First-principles data

DFT (PBEsol) run on CsRbSr2I6 in P4/mmm finished: cell volume = 508.6 Å³, number of formula units Z = 1
rVV10 run on NbWS2Se2 in Pm finished: cell volume = 249.4 Å³, number of formula units Z = 2
r2SCAN meta-GGA run on BaPdAlIn in R3m finished: cell volume (hexagonal axes) = 326.8 Å³, number of formula units Z = 3
r2SCAN meta-GGA run on Nb2IrPdSi2 in Pmc21 finished: cell volume (Z = 2) = 178.9 Å³, volume per atom = 14.90 Å³
TM run on Mg2ZnS3 in P-3m1 finished: cell volume (Z = 1) = 100.9 Å³
r2SCAN+rVV10 run on SrSb2 in P21/m finished: cell volume = 191.0 Å³, number of atoms in the cell = 6
r2SCAN meta-GGA run on HfIr6Sn in P4/mmm finished: cell volume (8 atoms) = 123.5 Å³
r2SCAN meta-GGA run on Y2Ni3CuGe4 in P-4m2 finished: cell volume (10 atoms) = 159.5 Å³
SOGGA run on Ti2CdBr4 in C2/m finished: cell volume (Z = 2) = 375.7 Å³
rVV10 run on ZrWSeTe3 in P3m1 finished: cell volume (Z = 1) = 166.1 Å³, volume per atom = 27.69 Å³
DFT (PBE) run on Si2CSn in Pmm2 finished: cell volume = 71.53 Å³, number of formula units Z = 1
HSE06 hybrid DFT run on Ga2AlBN4 in P3m1 finished: cell volume = 78.21 Å³, number of atoms in the cell = 8
HSEsol run on KAuTe2 in P2/c finished: cell volume (Z = 2) = 297.3 Å³
DFT (PBEsol) run on rutile niobium dioxide finished: cell volume = 70.13 Å³, number of atoms in the cell = 6
DFT (PBEsol) run on MnZrS3 in P21/m finished: cell volume (10 atoms) = 178.2 Å³
DFT (PBEsol) run on CuGaGe2O6 in R3 finished: cell volume (hexagonal axes) = 295.7 Å³, number of formula units Z = 3
optB86b-vdW run on MgHgBr4 in R-3m finished: cell volume (hexagonal axes) = 509.8 Å³, number of formula units Z = 3
GFN1-xTB (tight binding) run on SnSi4 in C2 finished: cell volume = 470.8 Å³, number of formula units Z = 4
optB88-vdW run on TiGe2 (titanium digermanide) in Immm finished: cell volume (6 atoms) = 102.4 Å³
r2SCAN meta-GGA run on PbNbO3 in Pm-3m finished: cell volume = 66.85 Å³, number of formula units Z = 1
r2SCAN meta-GGA run on Cs3KH4O4 in P1 finished: cell volume = 211.7 Å³, number of atoms in the cell = 12, volume per atom = 17.64 Å³
DFT-LDA run on Pd2Ag2Zn in I4/mmm finished: cell volume = 145.2 Å³, number of atoms in the cell = 10
DFT (PBEsol) run on Ag2ScAsSe4 in Imma finished: cell volume = 666.4 Å³, number of atoms in the cell = 32
DFT (PBEsol) run on In4AlGa7P6As6 in P1 finished: cell volume (Z = 1) = 553.6 Å³